Calculated properties

Task: estimate the HSE06+D3 result for TiSn$_2$S$_3$Se$_3$ in #146 (uniaxially strained by +1% along [11-20]).
Answer: unit cell dimension a 6.371 Å, unit cell dimension c 18.46 Å, theoretical density 4.717 g cm⁻³, ⟨d$_{NN}$⟩ 2.517 Å, smallest first-neighbour distance of selenium 2.635 Å and maximum distance from Se to its first-shell neighbors 2.679 Å

Q: What does r²SCAN+rVV10 give for Co2NiTe6 in P-31m?
A: The unit cell dimension a is 6.569 Å, the unit cell dimension c is 5.445 Å, the theoretical density is 7.688 g cm⁻³, the ⟨d$_{NN}$⟩ is 2.538 Å and the mean interlayer distance is 5.445 Å.

Task: estimate the GGA-PBEsol result for MgLuZn in #189.
Answer: unit cell dimension a 7.257 Å, unit cell dimension c 4.101 Å, theoretical density 7.049 g cm⁻³ and ⟨d$_{NN}$⟩ 2.828 Å

Q: What does r2SCAN meta-GGA give for MgHgO$_2$ in #166?
A: The unit cell dimension a is 3.196 Å, the unit cell dimension c is 18.12 Å, the theoretical density is 7.984 g cm⁻³ and the ⟨d$_{NN}$⟩ is 2.025 Å.

Task: estimate the r2SCAN meta-GGA result for In$_2$GaTe$_2$Se in #164 (-1.5% biaxial strain parallel to (11-20)).
Answer: unit cell dimension a 4.204 Å, unit cell dimension c 10.22 Å, theoretical density 6.630 g cm⁻³, ⟨d$_{NN}$⟩ 2.918 Å, smallest first-neighbour distance of indium 2.907 Å and maximum distance from In to its first-shell neighbors 3.045 Å

Task: estimate the DFT-LDA result for CsCdInTe3 in C2/c (remark: it relaxed far from the starting structure).
Answer: unit cell dimension a 12.392 Å, unit-cell parameter b 12.392 Å, unit cell dimension c 23.734 Å and lattice angle β 96.14 degrees

Q: What does r2SCAN meta-GGA give for Se substituting for Zn in Zn3N2 in Ia-3 (1 in 24)?
A: The unit cell dimension a is 9.847 Å and the relative change in volume per atom is 3.991 %.

Q: What does GGA-PBEsol give for MnIr$_3$ in #123 (+2.25% biaxial strain parallel to (110)) (remark: not the ground state)?
A: The unit cell dimension a is 3.795 Å, the unit cell dimension c is 3.861 Å, the theoretical density is 18.87 g cm⁻³, the ⟨d$_{NN}$⟩ is 2.639 Å, the smallest first-neighbour distance of manganese is 2.639 Å and the maximum distance from Mn to its first-shell neighbors is 2.726 Å.

Task: estimate the r²SCAN+D3(BJ) result for C$_{26}$H$_{10}$N$_4$ in #2 (external pressure of 2 GPa).
Answer: unit cell dimension a 3.637 Å, unit-cell parameter b 9.092 Å, theoretical density 1.642 g cm⁻³, ⟨d$_{NN}$⟩ 1.190 Å, smallest first-neighbour distance of carbon 1.080 Å and maximum distance from C to its first-shell neighbors 1.444 Å

Task: estimate the r2SCAN meta-GGA result for In$_2$Cu$_2$Hf$_2$Se$_5$S in #6 (uniaxially strained by -3% along [100]).
Answer: unit cell dimension a 8.464 Å, unit-cell parameter b 3.823 Å, unit cell dimension c 9.412 Å, theoretical density 6.631 g cm⁻³, ⟨d$_{NN}$⟩ 2.615 Å and smallest first-neighbour distance of copper 2.295 Å

Q: What does HSE06 hybrid DFT give for Cs$_2$Rb$_2$HgSb$_2$ in #166 (-2% biaxial strain parallel to (0001))?
A: The unit cell dimension a is 6.275 Å, the unit cell dimension c is 31.97 Å, the theoretical density is 4.025 g cm⁻³, the ⟨d$_{NN}$⟩ is 3.341 Å, the smallest first-neighbour distance of antimony is 2.671 Å and the maximum distance from Sb to its first-shell neighbors is 2.671 Å.

Q: What does r2SCAN meta-GGA give for Ti$_2$VMo$_5$ in #139?
A: The unit cell dimension a is 6.256 Å and the unit cell dimension c is 6.233 Å.

Task: estimate the GGA-PBEsol result for V$_2$GaS$_4$ in #141 (uniaxially strained by -1% along [110]).
Answer: unit cell dimension a 6.981 Å, unit cell dimension c 10.02 Å, theoretical density 4.080 g cm⁻³, ⟨d$_{NN}$⟩ 2.313 Å, smallest first-neighbour distance of vanadium 2.403 Å and maximum distance from V to its first-shell neighbors 2.414 Å

Q: What does r2SCAN meta-GGA give for ScNi$_5$ in #216 (-0.8% biaxial strain parallel to (111))?
A: The unit cell dimension a is 6.590 Å, the theoretical density is 7.857 g cm⁻³, the ⟨d$_{NN}$⟩ is 2.444 Å, the smallest first-neighbour distance of scandium is 2.721 Å, the maximum distance from Sc to its first-shell neighbors is 2.877 Å and the out-of-plane strain ε$_⊥$ for the (111) orientation is 0.626 %.

Q: What does r2SCAN meta-GGA give for BaAu3Si in R3m?
A: The unit cell dimension a is 6.802 Å, the unit cell dimension c is 8.736 Å, the theoretical density is 10.77 g cm⁻³ and the ⟨d$_{NN}$⟩ is 2.627 Å.

Task: estimate the r2SCAN meta-GGA result for iron at the chromium position (FeCr) in Cr$_6$AlP in #200 (site fraction 1/24).
Answer: unit cell dimension a 4.488 Å, average nearest-neighbor distance at the 14-coordinate dopant site 2.608 Å and relative change in volume per atom -0.294 %